Compound  Symmetry  Functional  Result
ThTeS  Pnma  DFT-r2SCAN  unit cell volume 319.8 Å³; number of atoms in the cell 12
TiCu2Sn  P4/mmm  DFT-HSE06  unit cell volume (Z = 1) 62.40 Å³
ordered Mg0.5Cd0.5S  P-4m2  MACE-MPA-0+D3(BJ) (machine-learned potential)  unit cell volume 95.02 Å³; number of atoms in the cell 4
Co6InGa3Al2  Cm  DFT-PBEsol  unit cell volume (24 atoms) 286.6 Å³